Simulation summary

With PET-OMAD-S (machine-learned potential), we obtain for ordered ZnSe<sub>0.5</sub>Te<sub>0.5</sub> [Pmmn] (remark: without LO-TO splitting) a top optical phonon of 162 cm-1.
Calculations on SO<sub>3</sub> [P2<sub>1</sub>/c] (shear strain of +3% between the [001] and [010] directions) with HSE06+D3(BJ) (remark: without LO-TO splitting) yield a top optical phonon of 1564 cm-1.
With HSE06, we obtain for MnPd2Pb [Fm-3m] (-1.2% biaxial strain in the (001) plane) (remark: without LO-TO splitting) a top optical phonon of 162 cm-1.
With r²SCAN+rVV10, we obtain for C16H20CaO12P2 [P-1] (remark: without LO-TO splitting) a top optical phonon of 3548 cm-1.